Calculated properties

compound & symmetry & functional & remark & result \\
\hline
ThCr2Si2-type Co$_{2}$RbSe$_{2}$ & - & PET-OMat-S (machine-learned potential) & doubtful: it relaxed to a cell whose proportions differ from the given one's by over 8% & volume of the unit cell 212.5 Å³; number of atoms in the cell 10; volume per atom 21.25 Å³ \\
Mg$_{4}$Y$_{5}$Zn & P4/mmm & r²SCAN & - & unit-cell volume (10 atoms) 266.5 Å³; volume per atom 26.65 Å³ \\
tetragonal BiOI & P4/nmm & HSE06+D3 & - & cell volume V 139.1 Å³; number of formula units Z 2; volume per atom 23.19 Å³ \\
Cd$_{3}$Hg$_{5}$S$_{4}$Se$_{4}$ & P3m1 & Stillinger-Weber (force field) & - & unit cell volume 422.9 Å³; number of atoms in the cell 16 \\